Computed values

monoclinic Ga2O3, substitutional zinc on the gallium site (ZnGa), 4i site at (0.09, 0, 0.29) by r2SCAN with HSE06 band edges (remark: further charges may be stable) → transition level above valence band (0/-1) 1.48 eV, transition level below conduction band (0/-1) 2.70 eV [experiment: Ga2O3 (β, C2/m): defect level above the valence band = 0.79 eV (film, for Zn, deep acceptor, Zn on Ga site, Mg-Zn co-doped, optical absorption)]
wurtzite AlN (P6_3mc), substitutional carbon on the nitrogen site (CN) by r2SCAN with HSE06 band edges → transition level above valence band (+3/+1) 0.05 eV, transition level below conduction band (+3/+1) 5.55 eV, transition level above valence band (+1/0) 0.89 eV, transition level below conduction band (+1/0) 4.71 eV, transition level above valence band (0/-1) 1.90 eV, transition level below conduction band (0/-1) 3.70 eV
Ca3ZrSi2O9 (P2_1/c), oxygen vacancy (VO), site multiplicity 4, Wyckoff letter e, coordinates 0.34 0.61 0.02 by DD-RSH-CAM → transition level above valence band (+2/+1) 5.24 eV, transition level below conduction band (+2/+1) 3.11 eV, transition level above valence band (+1/0) 6.03 eV, transition level below conduction band (+1/0) 2.32 eV, transition level above valence band (0/-1) 7.05 eV, transition level below conduction band (0/-1) 1.30 eV
rock salt PbS, substitutional lanthanum on the lead site (LaPb) by r2SCAN+rVV10 with HSE06 band edges (remark: further charges may be stable) → transition level above valence band (+1/0) 0.80 eV, transition level below conduction band (+1/0) 0.00 eV
wolframite-type MgMoO4, molybdenum self-interstitial (Mo_{i}) by r2SCAN with HSE06 band edges (remark: further charges may be stable) → transition level above valence band (+6/+5) 1.29 eV, transition level below conduction band (+6/+5) 2.66 eV, transition level above valence band (+4/+2) 1.95 eV, transition level below conduction band (+4/+2) 1.99 eV
HfSnO4 (Cmmm), O vacancy, site 4i at 0 0.31 0 by r2SCAN with HSE06 band edges → transition level above valence band (+2/+1) 2.48 eV, transition level below conduction band (+2/+1) 1.64 eV, transition level above valence band (+1/0) 2.50 eV, transition level below conduction band (+1/0) 1.62 eV, transition level above valence band (0/-1) 4.05 eV, transition level below conduction band (0/-1) 0.06 eV
akimotoite (MgSiO3) (R-3), oxygen vacancy (VO) by DD-RSH-CAM → transition level above valence band (-1/-2) 9.29 eV, transition level below conduction band (-1/-2) 0.92 eV
hexagonal La2O3 (P-3m1), hafnium-silicon pair (HfLa–SiLa) by PBE0 (remark: the host may rearrange around Hf_La–Si_La(0)) → transition level above valence band (+2/0) 4.85 eV
MgZnSe2 (R3m), selenium vacancy (VSe), on the 3a site, fractional coordinates 0, 0, 0.13 by r2SCAN+rVV10 with HSE06 band edges (remark: further charges may be stable) → transition level above valence band (+2/0) 1.72 eV, transition level below conduction band (+2/0) 1.05 eV, transition level above valence band (0/-2) 2.64 eV, transition level below conduction band (0/-2) 0.12 eV
a-Al40O60, substitutional germanium on the aluminum site (GeAl), site-averaged by r2SCAN meta-GGA (remark: the same calculation in HSE06 failed its lab check; a learned potential made the glass) → transition level above valence band (+1/0) 2.91 eV, transition level above valence band (0/-1) 2.20 eV, transition level above valence band (+1/-1) 2.55 eV
ferroelectric orthorhombic HfO2, titanium-vacancy pair (TiHf–VHf) by r2SCAN meta-GGA (remark: Ti_Hf–v_Hf(-5) may not be converged; Ti_Hf–v_Hf(-6) may not be converged; Ti_Hf–v_Hf can rearrange into a lower defect) → transition level above valence band (-5/-6) 4.94 eV
RbBe2P3O10 (C2/c), substitutional aluminum on the beryllium site (AlBe) by r2SCAN with HSE06 band edges → transition level above valence band (+1/-1) 5.34 eV, transition level below conduction band (+1/-1) 2.26 eV
rutile SnO2 (P42/mnm), Pt on Sn's site by HSE06 hybrid DFT → transition level above valence band (+1/0) 0.77 eV, transition level below conduction band (+1/0) 2.07 eV
Al3BC3 (P6_3cm), boron vacancy (VB), Wyckoff position 4b at (1/3, 2/3, 0.26) by r2SCAN with HSE06 band edges (remark: further charges may be stable) → transition level above valence band (+3/+2) 0.49 eV, transition level below conduction band (+3/+2) 2.08 eV, transition level above valence band (+2/+1) 0.72 eV, transition level below conduction band (+2/+1) 1.86 eV, transition level above valence band (+1/0) 1.08 eV, transition level below conduction band (+1/0) 1.50 eV
Ba3Sr3Sb2N2 (P6_3/mmc), substitutional potassium on the barium site (KBa) by r2SCAN+rVV10 with HSE06 band edges → transition level above valence band (0/-1) 0.00 eV, transition level below conduction band (0/-1) 1.34 eV
alpha-CaH2, substitutional magnesium on the calcium site (MgCa) by r2SCAN with HSE06 band edges → transition level above valence band (+2/0) 1.05 eV, transition level below conduction band (+2/0) 3.01 eV
Pb3GeO5 (P2_1), substitutional vanadium on the germanium site by HSE06 hybrid DFT (remark: further charges may be stable) → transition level above valence band (+1/0) 2.47 eV, transition level below conduction band (+1/0) 0.83 eV, transition level above valence band (0/-1) 2.95 eV, transition level below conduction band (0/-1) 0.36 eV
α-MgAgSb, interstitial hydrogen atom (H_{i}) by HSE06 hybrid DFT (remark: further charges may be stable) → transition level above valence band (+1/-1) 0.25 eV, transition level below conduction band (+1/-1) 0.04 eV
Al4C2SeS (I-4), substitutional holmium on the aluminum site (HoAl) by r2SCAN with HSE06 band edges (remark: 4f levels left out) → transition level above valence band (+2/+1) 0.18 eV, transition level below conduction band (+2/+1) 2.11 eV, transition level above valence band (+1/0) 0.84 eV, transition level below conduction band (+1/0) 1.45 eV
Zn3BeSe4 (P-43m), substitutional lithium on the beryllium site (LiBe) by HSE06 hybrid DFT (remark: further charges may be stable) → transition level above valence band (0/-1) 0.15 eV, transition level below conduction band (0/-1) 2.84 eV
β-NbON, niobium vacancy (VNb) by r2SCAN with HSE06 band edges → transition level above valence band (+3/+1) 1.30 eV, transition level below conduction band (+3/+1) 1.47 eV, transition level above valence band (+1/-5) 1.91 eV, transition level below conduction band (+1/-5) 0.85 eV
Ba2Hf3O8 (C2/m), oxygen vacancy (VO), Wyckoff 8j, x = 0.09, y = 0.22, z = 0.89 by HSE06 hybrid DFT → transition level above valence band (+2/+1) 3.41 eV, transition level below conduction band (+2/+1) 2.29 eV, transition level above valence band (+1/0) 4.42 eV, transition level below conduction band (+1/0) 1.28 eV, transition level above valence band (0/-1) 5.54 eV, transition level below conduction band (0/-1) 0.16 eV
CsCuS4 (P2_12_12_1), substitutional bromine on the sulfur site (BrS), on the 4a site, fractional coordinates 0.18, 0.9, 0.1 by HSE06 hybrid DFT → transition level above valence band (+1/0) 0.58 eV, transition level below conduction band (+1/0) 2.26 eV, transition level above valence band (0/-1) 1.20 eV, transition level below conduction band (0/-1) 1.65 eV
Cu2Ga2Te3S (C2), interstitial hydrogen atom (H_{i}) by HSE06 hybrid DFT → transition level above valence band (+1/-1) 0.75 eV, transition level below conduction band (+1/-1) 0.73 eV
BaSi2O5 (Pnma), F on O's site, site 8d at 0.09 0.04 0.76 by HSE06 hybrid DFT → transition level above valence band (+1/-1) 5.08 eV, transition level below conduction band (+1/-1) 1.52 eV
CaCrO4 (I4_1/amd), substitutional lithium on the calcium site (LiCa) by HSE06 hybrid DFT (remark: further charges may be stable) → transition level above valence band (0/-1) 0.76 eV, transition level below conduction band (0/-1) 2.94 eV
Sb2S3 (P-1), substitutional fluorine on the sulfur site (FS), 2i site at (0.06, 0.09, 0.38) by DD-RSH-CAM → transition level above valence band (+1/0) 1.61 eV, transition level below conduction band (+1/0) 1.12 eV, transition level above valence band (0/-1) 1.98 eV, transition level below conduction band (0/-1) 0.75 eV
Y4Si2O7S3 (I41/amd), S vacancy, site 4a at 0 0.75 0.12 by r2SCAN with HSE06 band edges (remark: further charges may be stable) → transition level above valence band (+2/+1) 2.80 eV, transition level below conduction band (+2/+1) 0.74 eV, transition level above valence band (+1/0) 3.28 eV, transition level below conduction band (+1/0) 0.25 eV
CdIn4P4Se (R3m), substitutional oxygen on the phosphorus site (OP), on the 3a site, fractional coordinates 0, 0, 0.05 by HSE06 hybrid DFT → transition level above valence band (+1/0) 1.25 eV, transition level below conduction band (+1/0) 0.00 eV
6H-ZnS, sulfur self-interstitial (S_{i}) by r2SCAN with HSE06 band edges → transition level above valence band (+1/0) 0.67 eV, transition level below conduction band (+1/0) 2.72 eV, transition level above valence band (0/-2) 3.17 eV, transition level below conduction band (0/-2) 0.22 eV
AgBiCr2O8 (I-4), chromium self-interstitial (Cr_{i}) by r2SCAN with HSE06 band edges (remark: further charges may be stable; By its imaginary polar vibration the perfect crystal would distort at 0 K, and these numbers are for the undistorted form) → transition level above valence band (+1/0) 1.82 eV
a-Ge33.33O66.67, substitutional titanium on the germanium site (TiGe), site-averaged by r2SCAN meta-GGA (remark: the same calculation in HSE06 failed its lab check; a learned potential made the glass; only 3 of 6 sites gave a value) → transition level above valence band (0/-2) 4.10 eV